DFT results

With r2SCAN+rVV10, we obtain for Pb2PO3F3 in Cc, #9 a net moment of 0.00 μB per formula unit.

Calculations on Cu3V(PO4)4 in Pm, #6 with r²SCAN yield a net moment of 2.00 μB per formula unit.

Calculations on chromium monoselenide in P63/mmc, #194 with vdW-DF-cx yield a net moment of 3.84 μB per formula unit.

With r²SCAN, we obtain for Mg4VPd15 in P4/mmm, #123 a net moment of 0.00 μB per formula unit.

With r²SCAN, we obtain for LaSmSiO5 in I4/mmm, #139 (remark: 4f moments left out) a net moment of 0.00 μB per formula unit.

Calculations on NaCaBr3Cl2 in Pnma, #62 with r²SCAN yield a net moment of 0.00 μB per formula unit.

With r²SCAN, we obtain for Mo3GeSi5 in I4mm, #107 a net moment of 0.00 μB per formula unit.

With PBEsol, we obtain for Fe7Pd in Pmmm (remark: another spin order may be lower) a net moment of 17.92 μB per formula unit.

With PBE, we obtain for MgPt4Al4 in P4/m, #83 a net moment of 0.00 μB per formula unit.

Calculations on Li4CuZnO4 in Imm2, #44 with r²SCAN yield a net moment of 0.00 μB per formula unit.

With r2SCAN+rVV10, we obtain for SnMoO5 in P-1, #2 a net moment of 0.00 μB per formula unit.

With r2SCAN+rVV10, we obtain for B2SeS2 in P21/c, #14 a net moment of 0.00 μB per formula unit.